First-principles data

Within r2SCAN+rVV10, Sr2ZnBiAs (P2_1/m, monoclinic) is found to have a bulk over shear modulus of 1.83, a longitudinal sound speed of 3.26 km/s, a transverse sound speed of 1.83 km/s, a mean sound speed of 2.04 km/s, a Debye temperature of 192 K and a minimum lattice thermal conductivity of 0.39 W/(m K).
Within r²SCAN, BaCd2F7 (I4/mmm, tetragonal) is found to have an energy of formation of -2.71 eV per atom.
Within r2SCAN+rVV10, La4PS3 (I4/mmm, tetragonal) is found to have an elastic constant (C11) of 205 GPa, an elastic constant (C12) of 25.2 GPa, an elastic constant (C13) of 25.5 GPa, an elastic constant (C33) of 205 GPa, an elastic constant (C44) of 29.0 GPa and an elastic constant (C66) of 29.5 GPa.
Within PBEsol, the V3Cr2Al2(10-11) surface (R-3m, rhombohedral) (14.3-Å-thick slab) (remark: doubtful) is found to have a density of states within about 0.2 eV of the Fermi level of 0.942 states/eV per atom, a spin polarisation near the Fermi level of 13.81 % and a largest spin moment on one atom of 2.649 μB.
Within PBEsol, the perovskite SrIrO3(001) surface (Pnma, orthorhombic) (8.3-Å-thick slab) is found to have a density of states within about 0.2 eV of the Fermi level of 0.805 states/eV per atom.
Zr2Pd2InSb (I-42d) was studied in PBEsol, where its volume equals 20.9 Å³ per atom.
Within r²SCAN, In2Ga2Sn (P4/mbm, tetragonal) is found to have a states at the Fermi level of 0.40 per eV per atom.
Within r²SCAN, Zn2Ge2AsP3 (C2) is found to have an electronic permittivity by r2SCAN of 11.15.
Within r²SCAN, PtSiS (Pbca, orthorhombic) is found to have a volume of 16.6 Å³ per atom.
A neutral Sn vacancy (site 3 of 4) in AuCu7Sn8 (P-3m1) (48-atom cell) was studied in TM, where its density of states within about 0.4 eV of the Fermi level equals 0.345 states/eV per atom.
potassium hexafluorotitanate (P-3m1, trigonal) was studied in r²SCAN, where its mean on site force constant (K) equals 34 N/m, its mean on site force constant (Ti) equals 512 N/m and its mean on site force constant (F) equals 122 N/m.
Within r²SCAN, ZrGa (I41/amd) is found to have a rms displacement along one axis at 298 K (Zr) of 0.069 Å and a rms displacement along one axis at 298 K (Ga) of 0.072 Å.
titanium diantimonide (Pnma, orthorhombic) was studied in r²SCAN, where its electrons per atom (filled shells, Ti 3d) equals 3.0, its band centre from the Fermi level (filled shells, Ti 3d) equals -1.90 eV, its electrons per atom (filled shells, Sb 5s) equals 1.7, its band centre from the Fermi level (filled shells, Sb 5s) equals -9.74 eV, its electrons per atom (filled shells, Sb 5p) equals 3.4 and its band centre from the Fermi level (filled shells, Sb 5p) equals -3.60 eV.
Within r²SCAN, YCo2AsN (Cmcm, orthorhombic) is found to have a field gradient Vzz (Y) of 6.73 ×10²¹ V/m², a field gradient's asymmetry (Y) of 0.23, a field gradient Vzz (Co) of 1.19 ×10²¹ V/m², a field gradient's asymmetry (Co) of 0.78, a quadrupole coupling size (Co) of 12.1 MHz and a highest NQR line (Co) of 2.43 MHz.
Hg2SeS (P-4m2, tetragonal) ((1,1) superlattice) was studied in PBEsol, where its volume equals 27.2 Å³ per atom.
Within HSE06, TaSi3CGe3 (Pmm2, orthorhombic) is found to have a volume of 18.9 Å³ per atom.
Within r²SCAN, Co2Ni3PtGe6 (Pm, monoclinic) is found to have a density of 9.625 g/cm³, a mean distance to the nearest neighbour of 2.389 Å, a lattice constant a of 5.856 Å, a lattice constant b of 3.361 Å, a lattice constant c of 8.112 Å and a β of the conventional cell of 92.26 °.
Y6BiAs2Se3 (C2/m, monoclinic) was studied in r2SCAN+rVV10, where its elastic constant (C44) equals 81.2 GPa, its elastic constant (C55) equals 40.8 GPa, its elastic constant (C66) equals 37.3 GPa, its elastic constant (C15) equals 18.9 GPa, its elastic constant (C25) equals -9.8 GPa and its elastic constant (C35) equals -7.1 GPa.
A Ga-on-Si antisite (Ga_Si) in BaGa2Si2O8 (C2/c, monoclinic) (frac. coords [0.14, 0.07, 0.9], Wyckoff symbol 8f) was studied in r2SCAN with HSE06 band edges, where its transition level above valence band (0/-1) equals 1.97 eV and its transition level below conduction band (0/-1) equals 4.03 eV.
Ca2AgAl3 (P6_3/mmc, hexagonal) was studied in r²SCAN, where its plasma frequency equals 3.36 eV, its rms Fermi velocity equals 5.33 ×10⁵ m/s, its resistivity times mean free path equals 25.0 ×10⁻¹⁶ Ω m², its lowest plasma frequency equals 2.87 eV, its highest plasma frequency equals 3.58 eV and its resistivity times mean free path along best axis equals 23.6 ×10⁻¹⁶ Ω m².
Within HSE06, NiSi3P4 (I-42m, tetragonal) is found to have a calculated least direct gap of 0.99 eV.
Ca2InGa7 (P-4m2, tetragonal) was studied in r²SCAN, where its permittivity at 633 nm (ε1) equals 2.1 and its permittivity at 633 nm (ε2) equals 32.
the Nd4GeS3(001) surface (I4/mmm, tetragonal) was studied in r2SCAN+rVV10, where its surface energy equals 0.88 J/m².
HgMnCl6 (R-3m, rhombohedral) was studied in HSE06, where its sizes of the largest moments within atomic spheres (Mn) equals 3.22 μB.